Simulation summary

According to r2SCAN+U, Cr2 Mn3 O24 P6 Sb1 in P1, no. 1 has an absolute local spin moment on Cr including SOC of 2.51 μ_B.

At the r2SCAN+rVV10 level, zinc-blende manganese telluride shows a phonon cut-off frequency ν_max of 218 cm^-1, a ⟨ωph⟩ of 128 cm^-1, a Debye temperature from the mean phonon frequency of 245 K, a largest phonon band gap of 54 cm^-1, a zero-point vibrational energy (ZPVE) of 23.7 meV atom⁻¹ and a constant-volume specific heat capacity at 298 K of 0.263 J/g·K. Experimentally, MnTe (hexagonal, P63/mmc) has a Debye temperature of 160 K.

According to r²SCAN, Al1 Ge4 Ni3 Y2 in P-4m2, no. 115 has a compression modulus of 122 GPa.

At the r2SCAN+rVV10 with HSE06 band edges level, PrOCl(001)/SnO2(110) (remark: 4f levels left out) shows a valence band offset ΔEv (positive if lower in SnO2) of 0.346 eV and a conduction band offset ΔEc (positive if lower in SnO2) of 3.39 eV.

At the r2SCAN+U level, O8 V3 Zn2 in P1, no. 1 (at a temperature of 300 K) shows a median phonon mean free path for heat conduction of 84 nm, a median velocity of the phonons responsible for heat conduction of 3.6 km/s and a median τ of heat-carrying phonons of 22 ps.

According to r2SCAN+rVV10, Os(0001) on Si2N2O(010) has an equilibrium interface separation deq of 1.87 angstrom.

According to r²SCAN, As2 Eu1 Mn2 in P-3m1, no. 164 has a Bader partial charge averaged over Eu sites of 1.39 e, a Bader partial charge averaged over Mn sites of 0.83 e and a Bader partial charge averaged over As sites of -1.52 e.

According to r²SCAN, Al1 Cu1 Nb1 Ni1 in F-43m, no. 216 has an optical absorption per unit volume of a small spherical particle in water between 400 and 700 nm of 12 μm²/μm³ and an optical absorption per unit volume of a small spherical particle in water between 700 and 1350 nm of 5.0 μm²/μm³.

According to r2SCAN+rVV10, Ce1 S1 Se2 in P2_1/m, no. 11 (at a temperature of 300 K) has a wavenumber below which vibrational modes carry 50% of the heat current of 40 cm^-1 and a wavenumber below which vibrational modes carry 90% of the heat current of 112 cm^-1.

According to r²SCAN, Ag1 Ba2 Zn3 in Fmmm, no. 69 has a Ba 5d projected DOS at the Fermi level (states/eV per Ba atom) of 0.92, an Ag 4d projected DOS at the Fermi level (states/eV per Ag atom) of 0.030 and a Zn 3d projected DOS at the Fermi level (states/eV per Zn atom) of 0.004.

According to r²SCAN, NiAs-type zirconium monotelluride has an elastic modulus c11 of 130 GPa, an elastic modulus c12 of 69.9 GPa, an elastic modulus c13 of 78.6 GPa, an elastic modulus c33 of 201 GPa and an elastic modulus c44 of 112 GPa.

According to r2SCAN+rVV10, Cs1 Mn1 S3 in P-1, no. 2 has a vibrational free energy at 50 K of 33 meV atom⁻¹, a vibrational free energy at 100 K of 27 meV atom⁻¹, a vibrational free energy at 200 K of 5 meV atom⁻¹, a vibrational free energy at 298 K of -27 meV atom⁻¹, a vibrational free energy at 600 K of -169 meV atom⁻¹ and a vibrational free energy at 1000 K of -416 meV atom⁻¹.